DFT-r2SCAN gives Ba6 Ga2 O10 (I4/m, no. 87) a volume of the conventional unit cell (36 atoms) of 643.3 Å³.

DFT (LDA) predicts that HfN (F-43m) has a unit cell volume of 112.7 Å³, a number of atoms in the cell of 8 and a volume per atom of 14.09 Å³.

optB86b-vdW predicts that laitakarite (Bi4Se2S) has a unit cell volume (hexagonal axes) of 623.3 Å³, a number of formula units Z of 3 and a volume per atom of 29.68 Å³.

SevenNet-0 (machine-learned potential) gives magnesium hafnate (I4/mcm, no. 140) a volume of the unit cell (20 atoms) of 250.0 Å³.

vdW-DF-cx predicts that Li1 Nb1 O7 Se2 (Cmcm, no. 63) has a unit cell volume of 582.7 Å³ and a number of formula units Z of 4.

DFT-HSE06 gives Na2H2F3(HF2) (Amm2) a unit-cell volume of 236.0 Å³, a number of formula units Z of 2 and a volume per atom of 11.80 Å³.

SevenNet-l3i5 (machine-learned potential) predicts that Cs3H2F (Immm) has a unit cell volume (12 atoms) of 398.2 Å³.

SevenNet-l3i5 (machine-learned potential) gives Cd4 S5 Se1 Sn4 Te2 (I4mm, no. 107) a cell volume V of 827.4 Å³ and a number of formula units Z of 2.

r2SCAN+U gives Cu2 Ni1 O5 W1 (P-1, no. 2) a conventional cell volume of 246.2 Å³ and a number of formula units Z of 2.

DFT-r2SCAN predicts that Co1 Mn2 Ta2 V1 (Cmcm, no. 63) has a volume of the conventional unit cell (Z = 4) of 318.1 Å³.

DFT-r2SCAN predicts that Ca6Ga2Ge (Immm) has a unit cell volume (Z = 4) of 1075 Å³.

DFT-r2SCAN gives Al1 Os3 Si2 (P4/mmm, no. 123) a conventional cell volume of 77.28 Å³ and a number of atoms in the cell of 6.

DFT-r2SCAN predicts that Al1 Cu1 Ni2 (P4/mmm, no. 123) has a unit cell volume of 44.81 Å³ and a number of formula units Z of 1.

r2SCAN+D3(BJ)-ATM gives Cd2 Cu1 Ti2 Zr1 (I4/mmm, no. 139) a volume of the unit cell of 431.9 Å³ and a number of atoms in the cell of 24.

WC predicts that caesium antimonide (P63/mmc, no. 194) has a volume of the unit cell of 375.2 Å³ and a number of formula units Z of 2.

DFT (LDA) gives Ge3Si (Pmm2) a cell volume V of 169.4 Å³ and a number of formula units Z of 2.

DFT-HSE06 predicts that Ba2Ca4HfO8 (I4/mmm) has a cell volume (Z = 2) of 508.7 Å³ and a volume per atom of 16.96 Å³.

DFT-r2SCAN gives Ac1 In2 Sr1 (Fm-3m, no. 225) a conventional cell volume of 546.1 Å³, a number of formula units Z of 4 and a volume per atom of 34.13 Å³.

PET-MAD-S 1.6 (machine-learned potential) predicts that As1 Hf1 P1 (P4/nmm, no. 129) has a volume of the conventional unit cell (6 atoms) of 104.5 Å³.

DFT-r2SCAN gives Nb6GaC4 (P63/mmc) a cell volume V (Z = 2) of 290.2 Å³ and a volume per atom of 13.19 Å³.

r2SCAN+rVV10 gives Mg4 Se3 Te1 (P-6m2, no. 187) a volume of the conventional unit cell of 173.6 Å³ and a number of formula units Z of 1.

DFT-PBEsol predicts that ordered SiSe1.5S0.5 (C2, no. 5) has a unit cell volume (12 atoms) of 294.3 Å³.

DFT-r2SCAN gives Cr3Si-type Zr3Hg a unit cell volume (8 atoms) of 174.2 Å³ and a volume per atom of 21.77 Å³.

DFT (LDA) predicts that Be1 C1 P2 (I-42d, no. 122) has a volume of the conventional unit cell of 575.8 Å³, a number of atoms in the cell of 32 and a volume per atom of 17.99 Å³.

DFT-PBEsol gives Ti2InGa (P4/mmm) a volume of the conventional unit cell of 67.03 Å³ and a number of formula units Z of 1.

DFT-HSE06 predicts that CuAg2Sn (I4/mmm) has a unit cell volume (Z = 2) of 140.9 Å³.

DFT-PBE predicts that B1 Mn1 Re1 (Pnma, no. 62) has a volume of the unit cell of 123.5 Å³ and a number of atoms in the cell of 12.

MACE-MPA-0 (machine-learned potential) gives Ag4 In7 Sn1 (P-43m, no. 215) a conventional cell volume of 305.0 Å³, a number of formula units Z of 1 and a volume per atom of 25.41 Å³.

DFT (LDA) predicts that hafnium dioxide (Pca21, no. 29) has a cell volume of 128.6 Å³ and a number of atoms in the cell of 12.

r2SCAN+rVV10 gives germanium(IV) selenide (I41/a, no. 88) a cell volume of 1381 Å³, a number of formula units Z of 16 and a volume per atom of 28.77 Å³.

DFT-PBEsol gives ordered Ta1.5Nb0.5VC3 (P4mm, no. 99) a unit cell volume of 124.0 Å³ and a number of atoms in the cell of 12.

DFT-r2SCAN predicts that GeO2 (Fddd) has a unit cell volume (24 atoms) of 249.3 Å³.